Calculated properties

Within PBEsol, Y4Sb3As (Pm-3m) is found to have a mean linear thermal expansion coefficient at 300 K of 10.79 10⁻⁶/K, a mean Grüneisen parameter at 300 K of 1.536, a heat capacity at constant pressure at 300 K of 195.12 J/(mol K) and an entropy at 298.15 K of 304.40 J/(mol K).